DFT results

We ran DFT (PBE) on L12 TiZn<sub>3</sub> (space group Pm-3m) and found that its unit cell volume is 60.31 Å³ and its number of atoms in the cell is 4. When tetragonal TiFe<sub>4</sub>As<sub>2</sub> (space group P4<sub>2</sub>/mnm) is calculated with r2SCAN meta-GGA, the cell volume (Z = 2) is 190.0 Å³. When rhombohedral ScAgSSe (space group R3m) is calculated with DFT-LDA, the conventional cell volume (hexagonal axes) is 251.1 Å³ and the number of formula units Z is 3. We ran r2SCAN meta-GGA on tetragonal Ga<sub>4</sub>PAs<sub>2</sub>Bi (space group P-4m2) and found that its unit cell volume (8 atoms) is 193.1 Å³.